First-principles data

1. Sc2Ir3Si in R-3m: DFT (r2SCAN) field gradient Vzz (Sc) 0.28 ×10²¹ V/m², field gradient's asymmetry (Sc) 0.00, quadrupole coupling size (Sc) 1.50 MHz, highest NQR line (Sc) 0.321 MHz, field gradient Vzz (Si) -3.15 ×10²¹ V/m², field gradient's asymmetry (Si) 0.00
2. Au₃Rb₂Cs in P4/mmm: DFT (r2SCAN) field gradient Vzz (Cs) -2.09 ×10²¹ V/m², field gradient's asymmetry (Cs) 0.00, quadrupole coupling size (Cs) 0.174 MHz, highest NQR line (Cs) 0.037 MHz, field gradient Vzz (Rb) 0.67 ×10²¹ V/m², field gradient's asymmetry (Rb) 0.00
3. VCaF₆ in P1̄: r2SCAN+U field gradient Vzz (Ca) -0.93 ×10²¹ V/m², field gradient's asymmetry (Ca) 0.24, quadrupole coupling size (Ca) 0.920 MHz, highest NQR line (Ca) 0.196 MHz, field gradient Vzz (V) 11.4 ×10²¹ V/m², field gradient's asymmetry (V) 0.09
4. Bi₂PtFr₂ in Cmcm: r2SCAN+rVV10 field gradient Vzz (Bi) 54.5 ×10²¹ V/m², field gradient's asymmetry (Bi) 0.14, quadrupole coupling size (Bi) 556 MHz, highest NQR line (Bi) 92.5 MHz
5. PZO in R3̄c: DFT (r2SCAN) field gradient Vzz (O) -2.06 ×10²¹ V/m², field gradient's asymmetry (O) 0.19, quadrupole coupling size (O) 1.27 MHz, highest NQR line (O) 0.379 MHz
6. Sm₅Si₃C in P6₃/mcm: DFT (r2SCAN) field gradient Vzz (Si) 4.01 ×10²¹ V/m², field gradient's asymmetry (Si) 0.18, field gradient Vzz (C) -1.26 ×10²¹ V/m², field gradient's asymmetry (C) 0.00
7. NaPrO2 in I41/amd: DFT (r2SCAN) field gradient Vzz (Na) 2.16 ×10²¹ V/m², field gradient's asymmetry (Na) 0.00, quadrupole coupling size (Na) 5.43 MHz, highest NQR line (Na) 2.71 MHz, field gradient Vzz (O) -1.85 ×10²¹ V/m², field gradient's asymmetry (O) 0.79
8. PtRh₃Ba₈ in R3̄m: r2SCAN+rVV10 field gradient Vzz (Rh) -3.16 ×10²¹ V/m², field gradient's asymmetry (Rh) 0.04
9. La6PtAs2Se3 in C2/m: r2SCAN+rVV10 field gradient Vzz (As) 1.41 ×10²¹ V/m², field gradient's asymmetry (As) 0.33, quadrupole coupling size (As) 10.6 MHz, highest NQR line (As) 5.41 MHz
10. Zr6Pd5Cu in P-1: DFT (r2SCAN) field gradient Vzz (Cu) -2.68 ×10²¹ V/m², field gradient's asymmetry (Cu) 0.84, quadrupole coupling size (Cu) 14.2 MHz, highest NQR line (Cu) 7.91 MHz
11. niobium pentafluoride in Pnma: r2SCAN+rVV10 field gradient Vzz (Nb) -10.7 ×10²¹ V/m², field gradient's asymmetry (Nb) 0.26, quadrupole coupling size (Nb) 82.5 MHz, highest NQR line (Nb) 13.7 MHz
12. VTaBa₂O₆ in I4/mmm: r2SCAN+U field gradient Vzz (Ba) 1.23 ×10²¹ V/m², field gradient's asymmetry (Ba) 0.00, quadrupole coupling size (Ba) 7.03 MHz, highest NQR line (Ba) 3.52 MHz, field gradient Vzz (Ta) -7.42 ×10²¹ V/m², field gradient's asymmetry (Ta) 0.00
13. LaBaSb₂Se₆ in P2₁/c: r2SCAN+rVV10 field gradient Vzz (Ba) 6.28 ×10²¹ V/m², field gradient's asymmetry (Ba) 0.21, quadrupole coupling size (Ba) 35.9 MHz, highest NQR line (Ba) 18.1 MHz, field gradient Vzz (La) 4.74 ×10²¹ V/m², field gradient's asymmetry (La) 0.98
14. GaPtHo in Pnma: DFT (r2SCAN) field gradient Vzz (Ga) 8.53 ×10²¹ V/m², field gradient's asymmetry (Ga) 0.13, quadrupole coupling size (Ga) 35.3 MHz, highest NQR line (Ga) 17.7 MHz
15. HfGaTlBr₆ in P3̄1c: r2SCAN+rVV10 field gradient Vzz (Hf) -0.04 ×10²¹ V/m², field gradient's asymmetry (Hf) 0.00, quadrupole coupling size (Hf) 3.26 MHz, highest NQR line (Hf) 0.698 MHz, field gradient Vzz (Br) 13.2 ×10²¹ V/m², field gradient's asymmetry (Br) 0.85
16. Ga₄Pt₂MgCa in Amm2: DFT (r2SCAN) field gradient Vzz (Ca) 3.58 ×10²¹ V/m², field gradient's asymmetry (Ca) 0.88, quadrupole coupling size (Ca) 3.53 MHz, highest NQR line (Ca) 0.694 MHz, field gradient Vzz (Mg) 1.82 ×10²¹ V/m², field gradient's asymmetry (Mg) 0.92